Hf3Mn2Pt in P4/mmm by r²SCAN => reflectivity at 450 nm 52 %, reflectivity at 550 nm 53 %, reflectivity at 633 nm 54 %, reflectivity at 650 nm 55 %
AuY<sub>6</sub>Te<sub>5</sub> in C2/m by r2SCAN+rVV10 => reflectivity at 450 nm 24 %, reflectivity at 550 nm 27 %, reflectivity at 633 nm 34 %, reflectivity at 650 nm 35 %
PtY<sub>2</sub>Si<sub>3</sub> in Imm2 by r²SCAN => reflectivity at 450 nm 48 %, reflectivity at 550 nm 47 %, reflectivity at 633 nm 47 %, reflectivity at 650 nm 48 %
Zn<sub>2</sub>Au<sub>8</sub>Y in C2/m by r²SCAN => reflectivity at 450 nm 63 %, reflectivity at 550 nm 71 %, reflectivity at 633 nm 72 %, reflectivity at 650 nm 72 %
HfMo2Al2 in P4/mbm by r²SCAN => reflectivity at 450 nm 51 %, reflectivity at 550 nm 48 %, reflectivity at 633 nm 46 %, reflectivity at 650 nm 47 %
Ti3Al in I4/mmm by r²SCAN => reflectivity at 450 nm 55 %, reflectivity at 550 nm 57 %, reflectivity at 633 nm 58 %, reflectivity at 650 nm 58 %
RuNb<sub>15</sub> in Pm-3m by r²SCAN => reflectivity at 450 nm 59 %, reflectivity at 550 nm 61 %, reflectivity at 633 nm 61 %, reflectivity at 650 nm 60 %
IrRu<sub>3</sub>Sc<sub>4</sub> in I4/mmm by r²SCAN => reflectivity at 450 nm 40 %, reflectivity at 550 nm 42 %, reflectivity at 633 nm 37 %, reflectivity at 650 nm 36 %
Ga<sub>2</sub>Cu<sub>2</sub>PdNiHf<sub>2</sub> in P-4m2 by r²SCAN => reflectivity at 450 nm 41 %, reflectivity at 550 nm 44 %, reflectivity at 633 nm 49 %, reflectivity at 650 nm 51 %
La2Cu2Zn15 in R-3m by r²SCAN => reflectivity at 450 nm 65 %, reflectivity at 550 nm 65 %, reflectivity at 633 nm 62 %, reflectivity at 650 nm 62 %
Ga<sub>3</sub>Rh<sub>2</sub>Sc<sub>3</sub>Ge in P-62m by r²SCAN => reflectivity at 450 nm 49 %, reflectivity at 550 nm 53 %, reflectivity at 633 nm 55 %, reflectivity at 650 nm 55 %
AlZnPt<sub>2</sub>Co<sub>2</sub>Ti<sub>2</sub> in P-4m2 by r²SCAN => reflectivity at 450 nm 53 %, reflectivity at 550 nm 52 %, reflectivity at 633 nm 51 %, reflectivity at 650 nm 50 %
Ca6Ag5In in Cmmm by r²SCAN => reflectivity at 450 nm 42 %, reflectivity at 550 nm 60 %, reflectivity at 633 nm 66 %, reflectivity at 650 nm 68 %
Pd<sub>2</sub>Y<sub>3</sub>Ge<sub>4</sub> in C2/m by r²SCAN => reflectivity at 450 nm 38 %, reflectivity at 550 nm 46 %, reflectivity at 633 nm 53 %, reflectivity at 650 nm 53 %
HoCd3 in Cmcm by r²SCAN => reflectivity at 450 nm 53 %, reflectivity at 550 nm 59 %, reflectivity at 633 nm 62 %, reflectivity at 650 nm 63 %
LaIr2Ga3 in Cmcm by r²SCAN => reflectivity at 450 nm 41 %, reflectivity at 550 nm 51 %, reflectivity at 633 nm 56 %, reflectivity at 650 nm 57 %